MACE-MPA-0 (machine-learned potential) run on Co3 Ni4 Pd8 Pt1 (R3m) finished: volume of the unit cell (hexagonal axes) = 657.8 Å³, number of atoms in the cell = 48